Simulation summary

Calculations on CoNi3Pd [P21/m] with DFT-r2SCAN yield a net magnetic moment μ of 0.89 μ_B/atom.